First-principles data

* Ni<sub>2</sub>Ga<sub>3</sub> in P3m1: r²SCAN unit cell volume 270.4 Å³, number of atoms in the cell 20
* ZnWO4 in F-43m: HSE06 unit cell volume (24 atoms) 620.6 Å³
* double perovskite strontium nickel tungstate in I4/m: r2SCANh unit cell volume 243.2 Å³, number of formula units Z 2
* MgPtPdSi in Pmmm: GGA-PBEsol unit cell volume 57.30 Å³, number of formula units Z 1, volume per atom 14.32 Å³